First-principles data

La2GeS5 (space group Pbam, #55) / r2SCAN / density of electronic states at ε_F 0.043 per eV per atom
Ba2Mg3In5 (space group P-4m2) / r2SCAN / density of electronic states at ε_F 0.45 per eV per atom